{"formula": "SrPtO3", "sg": "P6_3mc", "xc": "PET-MAD-S 1.6 (machine-learned potential)", "K0 [GPa]": 77}
{"formula": "La2RhCuZn4", "sg": "Amm2", "xc": "r2SCAN meta-GGA", "K0 [GPa]": 75}
{"formula": "Mg6Pt5Zn", "sg": "P2/m", "xc": "r2SCAN meta-GGA", "K0 [GPa]": 115}
{"formula": "C10H12Nd2O14", "sg": "P-1", "xc": "r²SCAN+rVV10", "K0 [GPa]": 34}
{"formula": "Rh2NiGa3", "sg": "P4/mmm", "xc": "DFT (PBEsol)", "K0 [GPa]": 195}
{"formula": "BaPd3Au2", "sg": "P6/mmm", "xc": "r2SCAN meta-GGA", "K0 [GPa]": 105}
{"formula": "Cd2GaF7", "sg": "P2_1/c", "xc": "r2SCAN meta-GGA", "K0 [GPa]": 72}
{"formula": "La2YFeSn", "sg": "P4/mmm", "xc": "r2SCAN meta-GGA", "K0 [GPa]": 57}
{"formula": "TaBe2", "sg": "Fd-3m", "xc": "r2SCAN meta-GGA", "K0 [GPa]": 174}
{"formula": "Ag5SbO4", "sg": "C2/m", "xc": "r2SCAN meta-GGA", "K0 [GPa]": 104}
{"formula": "Y7Mn8SiTe8O48", "sg": "P1", "xc": "r²SCAN+U", "K0 [GPa]": 142}
{"formula": "Ba2CdB6O12", "sg": "R-3", "xc": "r2SCAN meta-GGA", "K0 [GPa]": 63}
{"formula": "SrPdO3", "sg": "Cmcm", "xc": "r²SCAN+rVV10", "K0 [GPa]": 158}
{"formula": "Sc5TaC4", "sg": "C2/m", "xc": "r2SCAN meta-GGA", "K0 [GPa]": 132}
{"formula": "CaBi6O4(PO4)4", "sg": "P-1", "xc": "r2SCAN meta-GGA", "K0 [GPa]": 69}
{"formula": "Zr2Ta2C3", "sg": "R-3m", "xc": "r2SCAN meta-GGA", "K0 [GPa]": 244}
{"formula": "TiPtPb", "sg": "F-43m", "xc": "AM05", "K0 [GPa]": 138}
{"formula": "CsCl-type LiHg", "xc": "r2SCAN meta-GGA", "K0 [GPa]": 36}
{"formula": "La2AlCrS6", "sg": "P21/c", "xc": "r2SCAN meta-GGA", "K0 [GPa]": 86}
{"formula": "Cs2CaCd2S4", "sg": "C2/m", "xc": "r2SCAN meta-GGA", "K0 [GPa]": 29}
{"formula": "Ta2V3Sn", "sg": "P6_3/mmc", "xc": "r2SCAN meta-GGA", "K0 [GPa]": 186}
{"formula": "Bi2Ta3S6", "sg": "P6_3/mcm", "xc": "r2SCAN meta-GGA", "K0 [GPa]": 76}
{"formula": "MgWN2", "sg": "R3m", "xc": "r2SCAN meta-GGA", "K0 [GPa]": 277}
{"formula": "Mg3Cu2Ga4", "sg": "C2/m", "xc": "r2SCAN meta-GGA", "K0 [GPa]": 70}